* LaGdO$_{3}$ (lanthanum gadolinium oxide) (Pnma, no. 62): r²SCAN+U, at the ground state's structure estimated E$_{C}$ − E_5d(Ce³⁺) 0.44 eV
* SrLaScO$_{4}$ (Cmc2$_{1}$, no. 36): r²SCAN+U, at the ground state's structure estimated E$_{C}$ − E_5d(Ce³⁺) 0.05 eV
* LaLuI6 (R3): r²SCAN+U, at the ground state's structure estimated E$_{C}$ − E_5d(Ce³⁺) 0.71 eV
* Gd$_{2}$OSe$_{2}$ (Pnma, no. 62): PBEsol, at the ground state's structure estimated E$_{C}$ − E_5d(Ce³⁺) 0.08 eV